CaMnSi2O6 (R-3) was studied in DD-RSH-CAM (remark: another spin order may be lower), where its total spin moment equals 5.0 μB/formula unit.
Al3CrO6 (R3) was studied in r2SCAN+U, where its magnetic moment per formula unit equals 0.00 μB.